Compound & Space group & Functional & Result \\
\hline
Ti$_{8}$MoIr & P4/m & r²SCAN & cell volume (Z = 1) 164.1 Å³ \\
TiNi$_{6}$Pt$_{4}$ZnAl$_{8}$ & I$\bar{4}$ & r²SCAN & volume of the unit cell (Z = 2) 520.4 Å³; volume per atom 13.01 Å³ \\
MgCd$_{2}$TeO$_{6}$ & P2$_{1}$/c & r²SCAN+rVV10 & unit cell volume 227.2 Å³; number of formula units Z 2 \\
lithium aluminium oxide & P6$_{3}$/mmc & PBEsol & volume of the unit cell (Z = 2) 78.23 Å³; volume per atom 9.779 Å³ \\
CoFe & P$\bar{6}$m2 & PBEsol & cell volume 19.65 Å³; number of formula units Z 1 \\
ScY$_{2}$GaN$_{4}$ & R$\bar{3}$m & PBEsol & cell volume (hexagonal axes, 24 atoms) 294.3 Å³ \\
BaLuTe$_{2}$Br & P4/mmm & LDA & unit cell volume (Z = 1) 171.2 Å³ \\
HfNi$_{4}$P$_{2}$ & P4$_{2}$/mnm & MACE-MPA-0 (machine-learned potential) & volume of the conventional unit cell 171.5 Å³; number of formula units Z 2 \\
wurtzite gallium monoarsenide & P6$_{3}$mc & optB86b-vdW & unit cell volume 92.94 Å³; number of formula units Z 2; volume per atom 23.24 Å³ \\
IrRh & R$\bar{3}$m & optB88-vdW & unit cell volume (hexagonal axes) 85.91 Å³; number of atoms in the cell 6 \\
La$_{2}$CoGa & R3m & PBEsol & volume of the conventional unit cell (hexagonal axes) 274.7 Å³; number of atoms in the cell 12 \\
VMo$_{4}$N$_{6}$ & P6$_{3}$22 & r²SCAN & unit cell volume 228.1 Å³; number of atoms in the cell 22 \\
Rh$_{2}$Cu$_{4}$Al$_{9}$ & P$\bar{3}$m1 & SevenNet-0 (machine-learned potential) & unit cell volume 227.5 Å³; number of atoms in the cell 15; volume per atom 15.16 Å³ \\
Zn$_{4}$P$_{6}$N$_{12}$S & I$\bar{4}$3m & r²SCAN & cell volume (46 atoms) 546.5 Å³; volume per atom 11.88 Å³ \\
vanadium tribromide & C2/c & r²SCAN+U+rVV10 & unit cell volume 452.6 Å³; number of atoms in the cell 16; volume per atom 28.29 Å³ \\
MgScAlO$_{4}$ & P2$_{1}$/m & r²SCAN+rVV10 & unit-cell volume 150.1 Å³; number of atoms in the cell 14 \\
mullite-type Mn2YO5 & - & r²SCAN+U & unit cell volume (Z = 4) 350.7 Å³ \\
PbRu2O6 & P-31m & HSE06 & conventional cell volume (Z = 1) 120.0 Å³ \\
In7Pb2 & P-31m & vdW-DF-C09 & volume of the conventional unit cell 246.7 Å³; number of formula units Z 1 \\
Li$_{2}$MgSn & F$\bar{4}$3m & SevenNet-0 (machine-learned potential) & conventional cell volume 316.4 Å³; number of formula units Z 4 \\
HfTiN$_{2}$ & R3m & PET-OMAD-S (machine-learned potential) & volume of the unit cell (hexagonal axes) 157.0 Å³; number of atoms in the cell 12; volume per atom 13.08 Å³ \\
WSi$_{2}$C$_{3}$ & Cmc2$_{1}$ & PBEsol & unit cell volume (Z = 4) 260.7 Å³ \\
MgIn$_{2}$ZrN$_{4}$ & I$\bar{4}$2m & r²SCAN+D3(BJ)-ATM & unit cell volume 236.4 Å³; number of formula units Z 2 \\
NiCu$_{9}$ & Cm & PBEsol & cell volume 224.8 Å³; number of atoms in the cell 20 \\